DFT results

PBEsol predicts that ScAuO2 (R-3m) has an average volume per atom of 13.6 Å^3/atom. r²SCAN gives Al1 Nb5 (No. 65) a formation energy per atom of -0.13 eV atom⁻¹.